Simulation summary

We ran r²SCAN on Ba6 Bi2 Ni1 (Amm2) and found that its volume of the unit cell (18 atoms) is 767.5 Å³.
When Co2 Cu1 Nb1 Ti1 (Pmc21) is calculated with PBEsol, the volume of the unit cell (10 atoms) is 132.0 Å³ and the volume per atom is 13.20 Å³.
When InAl2NAs2 (Imm2) is calculated with PET-OMat-S (machine-learned potential), the volume of the unit cell (Z = 2) is 243.0 Å³.
When In1 La1 Pt1 (P-62m) is calculated with PBE, the volume of the unit cell is 219.1 Å³, the number of atoms in the cell is 9 and the volume per atom is 24.35 Å³.
When BAs (P63mc) is calculated with HSE06, the volume of the unit cell (Z = 4) is 108.6 Å³.
When La1 Rh2 Si2 (Fmmm) is calculated with PBEsol+U, the volume of the unit cell is 342.6 Å³, the number of formula units Z is 4 and the volume per atom is 17.13 Å³.
When PrPt2 (Fd-3m) is calculated with PBE, the volume of the unit cell is 480.7 Å³, the number of formula units Z is 8 and the volume per atom is 20.03 Å³.
We ran r²SCAN on RbMnP (P4/nmm) and found that its volume of the unit cell is 167.7 Å³, its number of atoms in the cell is 6 and its volume per atom is 27.95 Å³.
We ran r²SCAN on Al1 Pd2 Y2 (Immm) and found that its volume of the unit cell (Z = 2) is 208.9 Å³.
When Mn2 O3 S2 Y2 (I-4m2) is calculated with r²SCAN, the volume of the unit cell (18 atoms) is 290.3 Å³.
When Ba1 Po3 S1 Sr5 Te2 (Cm) is calculated with HSE06, the volume of the unit cell (24 atoms) is 909.8 Å³.
We ran r²SCAN on EuVO4 (I41/a) and found that its volume of the unit cell is 295.7 Å³, its number of formula units Z is 4 and its volume per atom is 12.32 Å³.
We ran HSE03 on Al3 Co1 Ni1 Ru1 (P4mm) and found that its volume of the unit cell (Z = 1) is 72.72 Å³.
When Cu2 Hf1 Mn1 S4 (Pm) is calculated with r²SCAN+rVV10, the volume of the unit cell is 141.9 Å³ and the number of atoms in the cell is 8.
When Pd8B3C (P422) is calculated with LDA, the volume of the unit cell (12 atoms) is 135.4 Å³ and the volume per atom is 11.28 Å³.
When Mg4 Pd1 Pt2 (R-3m) is calculated with r²SCAN, the volume of the unit cell (hexagonal axes) is 366.8 Å³, the number of atoms in the cell is 21 and the volume per atom is 17.47 Å³.